Computed values

r2SCAN + SOC run on C12H12F4O8Zn [#2], holes (remark: The holes are so heavy that they may hop rather than move in bands, which the calculation assumes) finished: Seebeck coefficient (1e+18 cm⁻³ doping, 300 K) = 731 μV/K, Seebeck coefficient (1e+19 cm⁻³ doping, 300 K) = 532 μV/K, Seebeck coefficient (1e+20 cm⁻³ doping, 300 K) = 333 μV/K, Seebeck coefficient (1e+21 cm⁻³ doping, 300 K) = 123 μV/K